DFT results

Cu3Nb on a SiO2 substrate by r2SCAN with HSE06 band edges (remark: a learned potential made the glass; doubtful) -> Φ_Bp 5.07 eV